{"compound": "ordered AcSb0.5P0.5", "space_group": "#194", "method": "r²SCAN+rVV10", "magnetic moment [μB per atom]": 0.00}
{"compound": "Nb2NiRuSn2", "space_group": "#122", "method": "DFT (r2SCAN)", "cell volume per atom [Å^3/atom]": 18.7}